First-principles data

MoSe₆Te₂W₃ (Pmm2) was studied in rev-vdW-DF2, where its unit-cell volume equals 262.3 Å³, its number of atoms in the cell equals 12 and its volume per atom equals 21.86 Å³.

Within r²SCAN, pyrochlore Cd₂Nb₂O₇ is found to have a unit-cell volume (88 atoms) of 1122 Å³.

AgBa₆PdRh₂ (R3) was studied in r²SCAN, where its unit-cell volume (hexagonal axes) equals 1184 Å³ and its number of formula units Z equals 3.

Re₈V (I4/mmm) was studied in PBEsol, where its unit-cell volume equals 260.1 Å³ and its number of formula units Z equals 2.

CaN₂Sn (I4̄2d) was studied in HSE06, where its unit-cell volume (16 atoms) equals 253.7 Å³.

Within LAK, Au₂K₂S₄Sn (P1̄) is found to have a unit-cell volume of 507.8 Å³ and a number of formula units Z of 2.

Nb₂O₆Ra (P2₁/c) was studied in r²SCAN, where its unit-cell volume (Z = 2) equals 258.7 Å³.

Within SevenNet-l3i5 (machine-learned potential), diamond-cubic Ge (Fd-3m) is found to have a unit-cell volume (8 atoms) of 190.1 Å³.

Within PBEsol, AlIr₂Mn (P4/mmm) is found to have a unit-cell volume of 53.73 Å³, a number of formula units Z of 1 and a volume per atom of 13.43 Å³.

F₃LiNi (Pm3̄m) was studied in r²SCAN (remark: doubtful), where its unit-cell volume equals 57.66 Å³ and its number of atoms in the cell equals 5.

CaO₆SrTi₂ (Fm3̄m) was studied in PET-OMat-S+D3(BJ) (machine-learned potential), where its unit-cell volume equals 470.8 Å³ and its number of formula units Z equals 4.

Within r2SCAN+rVV10, LiO₂Sb (C2/c) is found to have a unit-cell volume (16 atoms) of 240.6 Å³.

RuSm₃ (Pnma) was studied in r²SCAN, where its unit-cell volume (16 atoms) equals 450.1 Å³ and its volume per atom equals 28.13 Å³.

Within OFR2, Au₂CeGa₂ (I4/mmm) is found to have a unit-cell volume of 199.0 Å³, a number of atoms in the cell of 10 and a volume per atom of 19.90 Å³.

Within r2SCAN+rVV10, As₄FeOY₄ (I4mm) is found to have a unit-cell volume (40 atoms) of 881.2 Å³.

Within r²SCAN, HgIn₈ (I4/mmm) is found to have a unit-cell volume of 465.8 Å³ and a number of atoms in the cell of 18.

HfRhSi (Pnma) was studied in PET-OMat-S (machine-learned potential), where its unit-cell volume (Z = 4) equals 190.3 Å³ and its volume per atom equals 15.86 Å³.

Within rev-vdW-DF2, AsSeI (P21/m) is found to have a unit-cell volume of 187.0 Å³ and a number of atoms in the cell of 6.

Mo2Nb2S7Se (P3m1) was studied in PBE+D3(BJ), where its unit-cell volume equals 218.8 Å³ and its number of formula units Z equals 1.

β1-Ni₃Si was studied in LDA, where its unit-cell volume equals 40.26 Å³ and its number of formula units Z equals 1.

Cl₅CuK₂Sn (Cmc2₁) was studied in r2SCAN+rVV10, where its unit-cell volume (36 atoms) equals 917.6 Å³.

Within SevenNet-0 (machine-learned potential), MgTe₂Zn (P3m1) is found to have a unit-cell volume of 255.7 Å³ and a number of formula units Z of 2.

Within LDA, HfAg2Zn (Fm-3m) is found to have a unit-cell volume of 259.4 Å³, a number of formula units Z of 4 and a volume per atom of 16.21 Å³.

L21 Pd₂SnZr was studied in revPBE, where its unit-cell volume equals 297.1 Å³ and its number of atoms in the cell equals 16.

O₅Ta₂ (Cmmm) was studied in RPBE, where its unit-cell volume (Z = 2) equals 199.5 Å³.

ZrPt8 (I4/mmm) was studied in r²SCAN, where its unit-cell volume equals 283.0 Å³ and its number of atoms in the cell equals 18.

Within r²SCAN, Ag₃F₇Te (Cmc2₁) is found to have a unit-cell volume (44 atoms) of 720.3 Å³.

Within PBEsol, Pb2SSe (R-3m) is found to have a unit-cell volume (hexagonal axes) of 323.2 Å³, a number of formula units Z of 3 and a volume per atom of 26.94 Å³.

Within PBEsol, CuAlO2 (R-3m) is found to have a unit-cell volume (hexagonal axes) of 110.6 Å³ and a number of atoms in the cell of 12.

Within PBE, O₄SiTi (P6̄m2) is found to have a unit-cell volume (Z = 2) of 250.8 Å³ and a volume per atom of 20.90 Å³.

Within LDA, H₃ISi (Pmn2₁) is found to have a unit-cell volume (10 atoms) of 162.7 Å³.

Co₂La₂Ni₁₅ (R3̄m) was studied in r²SCAN, where its unit-cell volume (hexagonal axes) equals 730.2 Å³ and its number of atoms in the cell equals 57.